Within r²SCAN, Mn2PI (space group P-3m1) is found to have a unit cell volume of 183.8 Å³ and a number of formula units Z of 2.
Within r²SCAN, NiO (space group Fm-3m) (remark: not the ground state) is found to have a unit cell volume (8 atoms) of 73.51 Å³.
Within r2SCAN+D3(BJ), Bi2Te3-type In2Te3 (space group R-3m) is found to have a unit cell volume (hexagonal axes, Z = 3) of 462.7 Å³.
SrCa7Mn7TiO23 (space group P1) was studied in r2SCAN+U, where its volume of the unit cell (39 atoms) equals 428.6 Å³ and its volume per atom equals 10.99 Å³.
Within MACE-MPA-0 (machine-learned potential), Ru2PtNi (space group Pmm2) is found to have a unit-cell volume (Z = 1) of 54.84 Å³.
ordered Ge0.5Si2Sn0.5C2 (space group Imm2) was studied in PBEsol, where its volume of the conventional unit cell equals 260.6 Å³ and its number of atoms in the cell equals 20.
Si2O3Se (space group Ima2) was studied in r²SCAN, where its unit cell volume equals 455.5 Å³ and its number of formula units Z equals 4.
HfSnO4 (space group C2/c) was studied in MACE-MPA-0 (machine-learned potential), where its cell volume V equals 279.3 Å³ and its number of formula units Z equals 4.